crystal; symmetry; case; functional; remark; mean electron mass [electron masses]
C6H12N2PdS4; P-1; at 3 GPa; r2SCAN+D3(BJ); doubtful; 4.74
CeCrZrO6; P42nm; -; r2SCAN+U; -; 6.90
Rb3LiPu2Se6; C2/m; -; r2SCAN+rVV10; -; 6.80
Ag2Cu(SeO3)2; C2/m; -; r2SCAN+rVV10; -; 10.00
cubic BAs; -; -; r2SCAN; -; 0.30
C14H18N4; Pc; -; r2SCAN+rVV10; -; 4.50
SrIn2SnCl6; R3; -; r2SCAN+rVV10; -; 1.70
C4H4O2; P21; P = 1.5 GPa; SOGGA11; -; 2.33
Na2MgSiS4; I-42m; constrained to the Na2MgGeS4 lattice; PBEsol; -; 0.26
C20H22O6; C2; -; r2SCAN+rVV10; -; 1.90
Sr2IBr3; R-3m; -; r2SCAN+rVV10; -; 0.56
AlSBr; C2/m; -; r2SCAN+rVV10; -; 0.54